First-principles data

Q: What does DFT-r2SCAN give for PuNi3-type ThFe3 in R-3m?
A: The sizes of spin moments (with spin-orbit coupling, Th) is 0.44 μB and the net spin moment (with spin-orbit coupling) is 6.54 μB per formula unit.

Task: estimate the r2SCAN with HSE06 band edges result for an iron interstitial defect in Si2CN4 in Aea2, No. 41 (in equilibrium with the phases into which the crystal would decompose).
Answer: formation energy with Fermi level in mid gap 3.03 eV

Task: estimate the r2SCAN with HSE06 band edges result for lanthanum-site europium in W2LaRbO8 in C2/m, No. 12.
Answer: unpaired electrons (charge 0) 6 and unpaired electrons (charge -1) 7

Q: What does DFT-r2SCAN give for SnNdLi in P6_3mc, No. 186?
A: The plasma frequency is 1.59 eV, the rms Fermi velocity is 3.60 ×10⁵ m/s, the resistivity times mean free path is 75.8 ×10⁻¹⁶ Ω m², the lowest plasma frequency is 1.41 eV, the highest plasma frequency is 1.68 eV and the resistivity times mean free path along best axis is 71.0 ×10⁻¹⁶ Ω m².

Task: estimate the DFT-PBEsol result for NaAg3ZrSe4 in P-43m (+2% biaxial strain in the (111) plane).
Answer: static permittivity 7.6

Task: estimate the DFT-r2SCAN result for Ru2TmGe2 in I4/mmm, No. 139.
Answer: interband ε2 (0.5 eV) 27, interband ε2 (0.75 eV) 36, interband ε2 (1 eV) 20, interband ε2 (1.25 eV) 14, interband ε2 (1.5 eV) 11 and interband ε2 (2 eV) 16

Task: estimate the rev-vdW-DF2 result for SnFBr in C2/m, No. 12.
Answer: mean distance from the Sn site to its first shell of neighbours 2.204 Å

Q: What does DFT-r2SCAN give for CdBeSi2As4 in I-4, No. 82?
A: The rms displacement along one axis at 0 K (Be) is 0.071 Å, the rms displacement along one axis at 0 K (Cd) is 0.042 Å, the rms displacement along one axis at 0 K (Si) is 0.048 Å and the rms displacement along one axis at 0 K (As) is 0.040 Å.

Task: estimate the DFT-r2SCAN result for hexagonal K2SiF6 in P6_3mc, No. 186.
Answer: electron density of states mass 0.55 m_e, effective density of conduction states at 300 K 1e+19 per cm³, distance to the next conduction band 1.70 eV, hole mass 19 m_e, hole density of states mass 25 m_e and effective density of valence states at 300 K 3.1e+21 per cm³

Task: estimate the r2SCAN+rVV10 result for N4H16HgBr6 in P4/mnc, No. 128.
Answer: electron mass (in the ab plane) 0.86 m_e and electron mass (along c) 0.24 m_e

Q: What does r2SCAN + SOC give for electrons in Ga2Se3 in I41md?
A: The highest power factor over relaxation time (300 K) is 13 ×10¹⁰ W/(m K² s), the highest power factor over relaxation time (600 K) is 33 ×10¹⁰ W/(m K² s) and the highest power factor over relaxation time (900 K) is 50 ×10¹⁰ W/(m K² s).

Task: estimate the DFT-r2SCAN result for ordered MnGa0.25Al0.75 in Pmmm, No. 47.
Answer: states at the Fermi level per eV per atom of its element (Mn 3d) 0.43, states at the Fermi level per eV per atom of its element (Ga 4s) 0.006, states at the Fermi level per eV per atom of its element (Ga 4p) 0.20 and states at the Fermi level per eV per atom of its element (Al 3p) 0.21